At the r²SCAN level, Cu2HfSe3 (space group C2/m) shows an electron–LO-phonon coupling constant α$_{e}$ of 0.776, a stabilisation energy of the electron polaron of 17 meV, an electron polaron effective mass of 0.96 m_0 and an average LO phonon energy of 21 meV. At the rev-vdW-DF2 level, rhombohedral Ba$_{2}$NF (space group R$\bar{3}$m) (under 2 GPa) shows a V/N of 22.4 A^3/atom. At the HSE level, the Li$_\text{Zn}$-V$_\text{Ga}$ complex in monoclinic indium gallium zinc oxide (space group P2/m) (alloy in an ordered configuration) (remark: the host may rearrange around Li_Zn–v_Ga(-1); Li_Zn–v_Ga can rearrange into a lower defect; the host may rearrange around v_Ga(0); v_Ga can rearrange into a lower defect) shows an association energy (Li$_\text{Zn}^{-}$ + V$_\text{Ga}^{0}$ → (Li$_\text{Zn}$-V$_\text{Ga}$)$^{-}$, isolated defects minus complex) of 0.48 eV. At the HSE level, orthorhombic Y$_{6}$GeS$_{4}$ (space group Cmcm) shows a calculated E$_{gap}$ of 0.00 eV. At the GGA-PBEsol level, tetragonal MgCdSe$_{2}$ (magnesium cadmium selenide) (space group P$\bar{4}$m2) shows a V/N of 27.2 A^3/atom. At the r²SCAN level, hexagonal Sr$_{3}$WN$_{3}$ (strontium tungsten nitride) (space group P6$_{3}$/m) shows a DOS at the Fermi level of 0.12 per eV per atom. At the r²SCAN level, a neutral Mo vacancy in MoZn6 (space group Fm-3m) (Mo-rich) (remark: ends as Zn on Mo's site beside a vacancy of Zn) shows a formation energy E$_{f}$ of 1.31 eV. According to r2SCAN+rVV10, rhombohedral Rb$_{2}$K$_{2}$HgAs$_{2}$ (rubidium potassium mercury arsenide) (space group R$\bar{3}$m) has a ΔE$_{hull}$ of 4 meV atom⁻¹, an energy of cohesion of 2.02 eV/atom, a density ρ of 3.62 g/cm³ and a formation energy per atom including spin-orbit coupling of -0.550 eV/atom. At the PET-MAD-S 1.6+D3(BJ) (machine-learned potential) level, Cu substituting for Ge in chalcopyrite CdGeP2 (space group I-42d) (1 in 10) shows a substitution energy E$_{sub}$ of 1.62 eV. At the optB88-vdW level, a (11$\bar{2}$0)-oriented surface of trigonal CaIn$_{2}$Ge$_{2}$ (calcium indium germanide) (space group P$\bar{3}$m1) (t$_{film}$ = 6.6 Å) shows a D(E) averaged from about 0.2 eV below to about 0.2 eV above E$_{F}$ of 0.360 states/eV per atom. At the r2SCAN+rVV10 level, a-SiBAlYO$_{x}$N$_{y}$ (Si:B:Al:Y = 54:21:16:9, O:N = 53:47) (remark: a learned potential made the glass) shows a phonon heat capacity C$_{v}$(500 K) in the harmonic approximation of 0.919 kJ/(kg K) and a phonon heat capacity C$_{v}$(600 K) in the harmonic approximation of 0.983 kJ/(kg K). At the r²SCAN level, CoAuSe2 (space group P21/m) shows a real part of the dielectric constant at a wavelength of 633 nm of 16 and an ε$_{2}$ at 633 nm of 16. According to r²SCAN, hexagonal ZrV$_{17}$B$_{36}$ (zirconium vanadium boride) (space group P6/mmm) has a ΔE$_{f}$ of -0.77 eV/atom. According to r²SCAN, a (31$\bar{1}$)-oriented surface of monoclinic Ca$_{2}$ZrTiN$_{4}$ (calcium zirconium titanium nitride) (space group P2/m) (terminated by Ca$_{2}$ZrTiN$_{4}$ over Ca$_{2}$ZrTiN$_{4}$, from the bulk band edges) has a valence band maximum below the vacuum level of 2.89 eV. According to r2SCAN+rVV10 with HSE06 band edges, t-ZrO$_{2}$(100) contacted by D03 LaMg$_{3}$(110) (remark: this method failed a lab check: a barrier's change between two metals on one substrate) has an electron Schottky barrier of 1.03 eV and a hole Schottky barrier of 4.66 eV. According to r²SCAN, orthorhombic TbY$_{3}$V$_{4}$O$_{16}$ (terbium yttrium vanadium oxide) (space group C222) has a hole eff. mass (b direction) of 3.5 m_0, a hole effective mass along the c axis of 3.6 m_0 and a hole effective mass along a of 7.0 m_0.